{"compound": "tetragonal Ni₂TlS₂", "space_group": "I4/mmm, #139", "method": "PBEsol", "lowest optical phonon at the zone centre (negative if imaginary) [cm⁻¹]": 44.69, "mean linear thermal expansion coefficient at 300 K [10⁻⁶/K]": 21.75, "mean Grüneisen parameter at 300 K": 1.591, "heat capacity at constant pressure at 300 K [J/(mol K)]": 123.10, "entropy at 298.15 K [J/(mol K)]": 197.65}
{"compound": "TiAlN2", "space_group": "P-4m2", "method": "PET-OMAD-S (machine-learned potential)", "lowest optical phonon at the zone centre (negative if imaginary) [cm⁻¹]": 268.2, "mean linear thermal expansion coefficient at 300 K [10⁻⁶/K]": 3.102, "mean Grüneisen parameter at 300 K": 0.701, "heat capacity at constant pressure at 300 K [J/(mol K)]": 70.40, "entropy at 298.15 K [J/(mol K)]": 58.00}
{"compound": "rhombohedral ordered ZnS₀.₅Te₀.₅", "space_group": "R3m, #160", "method": "PET-OMAD-S (machine-learned potential)", "lowest optical phonon at the zone centre (negative if imaginary) [cm⁻¹]": 48.92, "mean linear thermal expansion coefficient at 300 K [10⁻⁶/K]": 9.715, "thermal expansion coefficient across the c axis at 300 K [10⁻⁶/K]": 1.618, "thermal expansion coefficient along the c axis at 300 K [10⁻⁶/K]": 25.91, "mean Grüneisen parameter at 300 K": 1.025, "heat capacity at constant pressure at 300 K [J/(mol K)]": 47.34}
{"compound": "tetragonal B₂AlAs₃", "space_group": "I4̄m2, #119", "method": "PBEsol", "lowest optical phonon at the zone centre (negative if imaginary) [cm⁻¹]": 98.05, "mean linear thermal expansion coefficient at 300 K [10⁻⁶/K]": 4.407, "thermal expansion coefficient across the c axis at 300 K [10⁻⁶/K]": 4.057, "thermal expansion coefficient along the c axis at 300 K [10⁻⁶/K]": 5.108, "mean Grüneisen parameter at 300 K": 0.731, "heat capacity at constant pressure at 300 K [J/(mol K)]": 116.76}